* C14H8Cl2N2O (#2): r²SCAN+rVV10 density of states effective mass for electrons 3.6 m₀, effective density of states in the conduction band at 300 K 1.7e+20 per cm³, energy offset of the second conduction band from the first 0.05 eV, effective hole mass 3.4 m₀, m_h* (DOS) 5.3 m₀, hole effective density of states (Nv) at 300 K 3.1e+20 per cm³